Calculated properties

1. rock-salt TiN, dilute vanadium atom occupying a titanium lattice site: r2SCAN (remark: with a chemical potential of -2.86 eV for the replaced atom) heat of solution from its element -1.52 eV
2. orthorhombic MnCoGe, dilute solid solution of arsenic: r2SCAN (remark: it replaces Ge; with a chemical potential of 0.0 eV for the replaced atom) heat of solution from its element -0.25 eV
3. L12 ScAl3, dilute solid solution of titanium: r2SCAN (remark: it replaces Sc; with a chemical potential of -1.92 eV for the replaced atom) heat of solution from its element -1.61 eV
4. TaPd [P4/nmm, #129], dilute solid solution of phosphorus: r2SCAN (remark: it replaces Pd; with a chemical potential of -0.69 eV for the replaced atom) heat of solution from its element -0.53 eV
5. MnP-type PtSi, dilute solid solution of zirconium: r2SCAN (remark: it replaces Pt; with a chemical potential of -1.38 eV for the replaced atom) heat of solution from its element -0.50 eV
6. Ca4Ni3C5 [C2/m], dilute Hf solute: r2SCAN (remark: it replaces Ca; with a chemical potential of -0.28 eV for the replaced atom) heat of solution from its element 0.55 eV
7. Cr2N [P-31m], dilute Al solute: r2SCAN (remark: it replaces Cr; with a chemical potential of 0.0 eV for the replaced atom) heat of solution from its element 0.11 eV
8. FeB-type TiSi [Pnma], dilute Ni solute: r2SCAN (remark: it replaces Si; with a chemical potential of -0.59 eV for the replaced atom) heat of solution from its element 0.31 eV